Simulation summary

Ti4CN3 (space group Pm-3m), at 600 K; r²SCAN (remark: metallic, and in good metals electrons carry most of the heat; by r2SCAN, their part is 43 W/(m K) at 300 K; the lattice part leaves out scattering by electrons, so may be too high); lattice contribution to the thermal conductivity: 19 W m⁻¹ K⁻¹; lattice thermal conductivity without isotope scattering: 19 W m⁻¹ K⁻¹; κ_lat (grain size 100 nm): 12 W m⁻¹ K⁻¹; phonon thermal diffusivity: 4.8 mm²/s; constant-volume heat capacity: 3.93 MJ/(m³ K); heat-capacity-weighted anharmonic phonon linewidth as a percentage of frequency: 2.2
melt-quenched amorphous S0.53Ge0.35Sn0.12; r2SCAN+rVV10 (remark: a learned potential made the glass; this method failed its lab check; its conductivities tend to be low); vibrational thermal conductivity at 600 K in the Allen–Feldman model: 0.235 W m⁻¹ K⁻¹